Crystal	Symmetry	Theory	Result
orthorhombic P4Pd4Sr3	#47	r2SCAN	ΔE_hull 0.0 meV atom⁻¹; E_coh per atom 4.26 eV atom⁻¹; D(E_F) 0.26 per eV per atom; bare Sommerfeld coefficient 6.7 mJ/(mol K²); calculated density 6.19 g/cm³
orthorhombic Cu11Sr3	#71	r2SCAN	ΔE_hull 40 meV atom⁻¹; E_coh per atom 3.46 eV atom⁻¹; D(E_F) 0.34 per eV per atom; bare Sommerfeld coefficient 11.2 mJ/(mol K²); calculated density 6.33 g/cm³
NiCr2Te4	Fd-3m	r2SCAN	ΔE_hull 32 meV atom⁻¹; E_coh per atom 3.31 eV atom⁻¹; D(E_F) 0.60 per eV per atom; bare Sommerfeld coefficient 9.94 mJ/(mol K²); calculated density 6.56 g/cm³; SOC-corrected formation energy -0.346 eV atom⁻¹
tetragonal GeLaTi	#129	r2SCAN	ΔE_hull 6 meV atom⁻¹; E_coh per atom 4.89 eV atom⁻¹; D(E_F) 0.51 per eV per atom; bare Sommerfeld coefficient 3.60 mJ/(mol K²); calculated density 6.02 g/cm³
Cr2RhB2	Immm	r2SCAN	ΔE_hull 111 meV atom⁻¹; E_coh per atom 5.22 eV atom⁻¹; D(E_F) 0.46 per eV per atom; bare Sommerfeld coefficient 5.35 mJ/(mol K²); calculated density 7.29 g/cm³
tetragonal Al2InMg5	#140	r2SCAN	ΔE_hull 83 meV atom⁻¹; E_coh per atom 2.25 eV atom⁻¹; D(E_F) 0.37 per eV per atom; bare Sommerfeld coefficient 7.04 mJ/(mol K²); calculated density 2.76 g/cm³
tetragonal Al6BaCu	#123	r2SCAN	ΔE_hull 32 meV atom⁻¹; E_coh per atom 3.66 eV atom⁻¹; D(E_F) 0.29 per eV per atom; bare Sommerfeld coefficient 5.44 mJ/(mol K²); calculated density 3.70 g/cm³
monoclinic Co2Ni2Pt5	#12	r2SCAN	ΔE_hull 39 meV atom⁻¹; E_coh per atom 5.34 eV atom⁻¹; D(E_F) 0.80 per eV per atom; bare Sommerfeld coefficient 16.92 mJ/(mol K²); calculated density 16.5 g/cm³; SOC-corrected formation energy -0.095 eV atom⁻¹
monoclinic Au5Ba12Rh2	#12	r2SCAN	ΔE_hull 47 meV atom⁻¹; E_coh per atom 3.24 eV atom⁻¹; D(E_F) 0.63 per eV per atom; bare Sommerfeld coefficient 28.1 mJ/(mol K²); calculated density 5.71 g/cm³; SOC-corrected formation energy -0.470 eV atom⁻¹
cubic Ba4Ir6O19	#197	r2SCAN	ΔE_hull 0.0 meV atom⁻¹; E_coh per atom 5.19 eV atom⁻¹; D(E_F) 0.28 per eV per atom; bare Sommerfeld coefficient 19.1 mJ/(mol K²); calculated density 7.94 g/cm³; SOC-corrected formation energy -1.597 eV atom⁻¹
monoclinic AuBaPdSb2	#11	r²SCAN+rVV10	ΔE_hull 15 meV atom⁻¹; E_coh per atom 4.01 eV atom⁻¹; D(E_F) 0.34 per eV per atom; bare Sommerfeld coefficient 4.05 mJ/(mol K²); calculated density 9.08 g/cm³; SOC-corrected formation energy -0.792 eV atom⁻¹
SrLa4N5	Immm	r2SCAN	ΔE_hull 61 meV atom⁻¹; E_coh per atom 5.45 eV atom⁻¹; D(E_F) 0.61 per eV per atom; bare Sommerfeld coefficient 14.5 mJ/(mol K²); calculated density 6.38 g/cm³
monoclinic As2MnPd8	#8	r2SCAN	ΔE_hull 66 meV atom⁻¹; E_coh per atom 4.15 eV atom⁻¹; D(E_F) 0.39 per eV per atom; bare Sommerfeld coefficient 10.1 mJ/(mol K²); calculated density 10.31 g/cm³
Cr3Si-type PtV3	-	r2SCAN	ΔE_hull 0.0 meV atom⁻¹; E_coh per atom 5.42 eV atom⁻¹; D(E_F) 1.03 per eV per atom; bare Sommerfeld coefficient 9.72 mJ/(mol K²); calculated density 10.49 g/cm³; SOC-corrected formation energy -0.503 eV atom⁻¹
YPd3Ga2	P63/mmc	r2SCAN	ΔE_hull 0.0 meV atom⁻¹; E_coh per atom 4.54 eV atom⁻¹; D(E_F) 0.39 per eV per atom; bare Sommerfeld coefficient 5.52 mJ/(mol K²); calculated density 8.86 g/cm³
Ni4Au2Si7	C2/m	r2SCAN	ΔE_hull 0.0 meV atom⁻¹; E_coh per atom 4.81 eV atom⁻¹; D(E_F) 0.14 per eV per atom; bare Sommerfeld coefficient 4.3 mJ/(mol K²); calculated density 7.65 g/cm³; SOC-corrected formation energy -0.339 eV atom⁻¹